First-principles data

Crystal	Space group	Case	Functional	Remark	Result
scandium tin nitride Sc3SnN	Pm-3m, cubic	-	r2SCAN	-	plasma energy ħω_p 3.71 eV; Fermi velocity vF (rms) 4.02 ×10⁵ m/s; ρλ 14.4 ×10⁻¹⁶ Ω m²
YAuZn2	Cmcm	-	r2SCAN	-	electric field gradient (EFG) Vzz at yttrium nuclei 4.97 ×10²¹ V/m²; Y quadrupolar asymmetry parameter ηQ 0.18; electric field gradient (EFG) Vzz at zinc nuclei -2.61 ×10²¹ V/m²; Zn quadrupolar asymmetry parameter ηQ 0.73; Zn quadrupolar coupling constant CQ (absolute value) 7.69 MHz; highest nuclear quadrupole resonance frequency of zinc 2.13 MHz
Hf2ZrCo2Ga6	Pmmn	-	PBE	-	magnetic moment 0.0 μ_B/atom
α-PuSi2	-	-	r2SCAN	-	lightness in the CIE L*a*b* color space 79; redness (a*) -1; yellowness (b*) 2; C* 2
orthorhombic AsZn	-	-	r2SCAN	-	pressure derivative of the band gap 8.8 meV/GPa; calculated change in band gap per unit volumetric strain -0.64 eV; calculated volume deformation potential of the minimum direct band gap -3.22 eV; bulk modulus 72.7 GPa
CsK2Sb	Fm-3m	interstitial H, in the growth that favours it most	r²SCAN+rVV10 with HSE06 band edges	further charges may be stable	E_f(q = +1, EF = E_VBM) 0.49 eV; E_f(q = 0, EF = E_VBM) 1.77 eV; E_f(q = -1, EF = E_VBM) 2.96 eV
ordered AgAlTe1.5S0.5	C2, monoclinic	S on the Al site, in the growth environment that most promotes this defect	r²SCAN+rVV10 with HSE06 band edges	further charges may be stable	E_f(q = +1, EF = E_VBM) 2.99 eV; E_f(q = -1, EF = E_VBM) 3.18 eV; E_f(q = -2, EF = E_VBM) 4.67 eV; E_f(q = -3, EF = E_VBM) 6.42 eV
potassium nickel fluoride K2Ni3F8	C2/m, monoclinic	-	r²SCAN+U	-	electron density-of-states effective mass 11 m_e; conduction-band effective DOS at 300 K 8.8e+20 cm⁻³; energy distance to the next-lowest conduction band with the same spin orientation 0.00 eV; opposite-spin CB edge relative to the overall CB minimum 0.33 eV; hole effective mass mh* 11 m_e; hole density-of-states effective mass 10 m_e
intermetallic ScMg2Cu	Cmcm, orthorhombic	-	r2SCAN	-	average energy of a set of vacancies 0.99 eV
intermetallic Sr5Zn2Ga5	C2/m, monoclinic	-	r2SCAN	-	mean Bader basin volume V_Bader of Sr 21.8 Å³; mean Bader basin volume V_Bader of Zn 24.8 Å³; mean Bader basin volume V_Bader of Ga 36.0 Å³
wurtzite-derived N2TiZn	-	-	r2SCAN	-	density ρ 4.89 g/cc; energy above the lowest-energy combination of other phases -57 meV atom⁻¹; cohesive energy of the solid 4.99 eV atom⁻¹
CaGeO5Si	C2/c, monoclinic	Fe-for-Ge substitution	HSE06	-	(1+/0) CTL above the VBM 0.39 eV; (1+/0) CTL below the CBM 5.33 eV; (0/1−) CTL above the VBM 1.73 eV; (0/1−) CTL below the CBM 3.99 eV; (1−/2−) CTL above the VBM 4.61 eV; (1−/2−) CTL below the CBM 1.11 eV